B1 Se2 Ta2 (space group #166); r2SCAN+rVV10; single-layer strain on separation from the parent crystal: 0.0 %; bulk interlayer spacing: 9.04 Å; shortest interlayer contact: 3.70 Å